Simulation summary

Within HSE06, Eu$_2$Co(BO$_3$)$_2$ (C2/m) is found to have a largest unsigned sphere-projected magnetic moment among europium sites of 6.79 μ_B and a largest unsigned sphere-projected magnetic moment among cobalt sites of 2.62 μ_B.